First-principles data

Within PBEsol+DMFT at 600 K with a fixed double counting, paramagnetic, orthorhombic Mn3Ga2Si4 (Cmcm, #63) (double counting: fixed, bands: pbesol, kelvin: 600) is found to have a DMFT gap in the paramagnetic phase of 0.0 eV, a DFT+DMFT mass enhancement factor of 1.68, a coefficient of the T-linear electronic heat capacity per formula unit in DMFT of 15.8 mJ/(mol K²), a maximum persistent local moment μ_loc (one Cartesian component, paramagnetic DMFT) of 0.40 μ_B and a maximum DMFT instantaneous local moment √⟨m_z²⟩ of 1.87 μ_B.